DFT results

When C11H15BINO4 [P2_1] is calculated with r2SCAN+rVV10, the EFG tensor eigenvalue Vzz for B is 3.08 ×10²¹ V/m², the quadrupole asymmetry parameter for boron is 0.39, the B NQCC (absolute value) is 3.02 MHz, the frequency of the uppermost B NQR line is 1.55 MHz, the EFG tensor eigenvalue Vzz for N is 2.25 ×10²¹ V/m² and the quadrupole asymmetry parameter for nitrogen is 0.86.

We ran r2SCAN on Ni5GeB2 [I4/mcm] and found that its DOS at the Fermi level is 0.47 per eV per atom.

We ran r2SCAN on MnCuSbS4 [Imma] (absolute temperature 600 K) (remark: metallic, and in good metals electrons carry most of the heat; the lattice part leaves out scattering by electrons, so may be too high) and found that its lattice component of thermal conductivity (κl) is 1.9 W/(m K), its κ_lat without phonon-isotope scattering is 1.9 W/(m K), its lattice thermal conductivity at a crystallite size of 100 nm is 1.4 W/(m K), its lattice thermal diffusivity is 0.93 mm²/s, its CV/V is 2.07 MJ/(m³ K) and its anharmonic phonon linewidth as a percentage of phonon frequency (weighted by heat capacity) is 8.0.

When LiSnS2 [R-3m] is calculated with r2SCAN, the bulk modulus is 51 GPa.

When conduction electrons in BaMg2P2O8 [R-3] is calculated with HSE06 + spin-orbit coupling, the Seebeck coefficient (1e+18 cm⁻³ doping, 600 K) is -476 μV/K, the Seebeck coefficient (1e+19 cm⁻³ doping, 600 K) is -281 μV/K and the Seebeck coefficient (1e+20 cm⁻³ doping, 600 K) is -111 μV/K.

When Au3Tm3Sb4 [I-43d] is calculated with HSE06 (remark: 4f levels left out), the theoretical band gap Eg is 0.97 eV.

When the (001) surface of Mo2TcGe [P42/mmc] is calculated with PBEsol, the work function φ is 4.53 eV.

We ran r2SCAN on ZnCuLa4 [P4/mmm] and found that its fractional change in magnetic moment per fractional change in volume is 0.62 and its bulk modulus is 36.7 GPa.

We ran r2SCAN + spin-orbit coupling on RhAgGeS4 [Imma] (remark: The undoped crystal's own electrons and holes change the coefficient by 10 μV/K or more up to 10¹⁹ per cm³ at 900 K, and the second set's often at heavier doping and lower temperature too. Those values hang on the gap, and on giving electrons and holes the same relaxation time. r2SCAN usually makes a gap too narrow. HSE06 gives these bands a gap of 1.52 eV) and found that its ratio of a-axis electrical conductivity to relaxation time at 600 K without doping is 0.00049 ×10¹⁸ per Ω m s, its ratio of a-axis electrical conductivity to relaxation time at 900 K without doping is 0.028 ×10¹⁸ per Ω m s, its b-axis electrical conductivity per relaxation time σ/τ of the undoped material at 600 K is 0.00064 ×10¹⁸ per Ω m s, its b-axis electrical conductivity per relaxation time σ/τ of the undoped material at 900 K is 0.034 ×10¹⁸ per Ω m s, its intrinsic σ/τ along c at 600 K is 0.00046 ×10¹⁸ per Ω m s and its intrinsic σ/τ along c at 900 K is 0.027 ×10¹⁸ per Ω m s.

We ran r2SCAN+rVV10 on CoHf2Se6 [P-3m1] and found that its density ρ is 7.15 g/cm³, its ΔE vs. competing phases is 43 meV/atom, its E_coh is 4.95 eV per atom and its electronic DOS g(EF) is 0.08 per eV per atom.

When SnCoBi2O6 [P2_1/c] is calculated with r2SCAN+U, the EFG tensor eigenvalue Vzz for Bi is -11.4 ×10²¹ V/m², the quadrupole asymmetry parameter for bismuth is 0.89, the Bi NQCC (absolute value) is 116 MHz, the frequency of the uppermost Bi NQR line is 18.0 MHz, the EFG tensor eigenvalue Vzz for Co is 9.92 ×10²¹ V/m² and the quadrupole asymmetry parameter for cobalt is 0.37.

We ran r2SCAN+rVV10 with HSE06 band edges on a zinc monovacancy (V_Zn) in ordered Mg0.25Cd0.25Zn0.5Te [I-42m] (remark: further charges may be stable) and found that its number of singly occupied orbitals in the +2 charge state is 0.00, its number of singly occupied orbitals in the 0 charge state is 0.00, its number of singly occupied orbitals in the -1 charge state is 1 and its number of singly occupied orbitals in the -2 charge state is 0.00.

When ZnLiNaTe2 [P3m1] is calculated with PET-MAD-S 1.6+D3(BJ) (machine-learned potential), the GH is 18.24 GPa, the Hill-averaged Young's modulus is 45.50 GPa, the isotropic Poisson ratio (VRH) is 0.247, the polycrystalline P-wave velocity is 3.423 km/s, the speed of sound (shear waves, polycrystal) is 1.984 km/s and the Debye temperature (elastic) is 223.8 K.

We ran r2SCAN+rVV10 on C10H18Cl3EuN2O5 [P-1] and found that its m*h (3° off [110]) is 3.1 m_e and its m*h (23° off [1−10]) is 9.7 m_e.

When Sn2AlCuO6 [R3] (under 16 GPa) is calculated with r2SCAN, the minimum optical phonon frequency ω_min at the Γ point (imaginary modes negative) is 109.7 cm^-1.

We ran HSE06 on a palladium-on-platinum substitution (Pd_Pt) (next to 4 Pt and 8 Ti) in Pt3Ti5 [Cmmm] (1 out of 12) and found that its DOS within ~0.4 eV of EF is 0.742 states/eV per atom.

We ran r2SCAN on Ni3PtAl4 [R3] and found that its wavelength of the dip in R(λ) is 610 nm and its reflectivity at the dip is 44 %.

When Be2Si2P3Sb [C2] is calculated with PET-OMAD-S (machine-learned potential), the minimum optical phonon frequency ω_min at the Γ point (imaginary modes negative) is 124.9 cm^-1.

We ran PBEsol on ordered CuSn0.5Ge0.5P2 [I-4] and found that its volume per atom is 19.5 Å³/atom.

We ran r2SCAN on amorphous Co0.66B0.28C0.06 alloy (remark: a learned potential made the glass) and found that its phonon heat capacity Cv(500 K) in the harmonic approximation is 0.538 J/(g K) and its phonon heat capacity Cv(600 K) in the harmonic approximation is 0.551 J/(g K).

We ran r2SCAN+rVV10 with HSE06 band edges on KErS2(10-14) [R-3m] with a BaZrO3(110) [Pm-3m] overlayer (remark: 4f levels left out) and found that its valence band offset of BaZrO3 with respect to KErS2 is -1.86 eV and its conduction band offset of BaZrO3 with respect to KErS2 is -0.384 eV.

When a native calcium interstitial (Ca_i) in ordered Ba0.5Ca0.5CO3 [P2_1/m] is calculated with r2SCAN with HSE06 band edges (remark: further charges may be stable), the (2+/+) thermodynamic transition level above the valence band edge is 3.53 eV, the (2+/+) thermodynamic transition level below the conduction band edge is 3.19 eV, the (+/0) thermodynamic transition level above the valence band edge is 4.08 eV and the (+/0) thermodynamic transition level below the conduction band edge is 2.64 eV.

We ran r2SCAN on Zn6Cu2Mn [C2/m] (remark: metallic, and in good metals electrons carry most of the heat) and found that its B/G ratio is 3.10, its longitudinal sound velocity vL is 4.42 km/s, its sound velocity vT (shear mode) is 2.10 km/s, its vm is 2.36 km/s, its Debye temperature (ΘD) is 296 K and its minimum lattice thermal conductivity is 0.85 W/(m K).

We ran r2SCAN on Sn2GaLa [P4/mmm] and found that its spectral reflectance R(λ) at 450 nm is 67 %, its spectral reflectance R(λ) at 550 nm is 70 %, its spectral reflectance R(λ) at 633 nm is 73 % and its spectral reflectance R(λ) at 650 nm is 73 %.